DFT results

monoclinic Mn2I3F in C2 | r2SCAN+U+rVV10 | mass density 4.54 g/cc | energy relative to the most stable decomposition products 109 meV per atom
2H-WSeS, carriers: holes | a model fitted to full electron-phonon transport (PBEsol, on bands fitted to HSE06's) | optimal orientation-averaged p-type S²σ from a model fitted to full e-ph matrix elements 34 μW/(cm K²)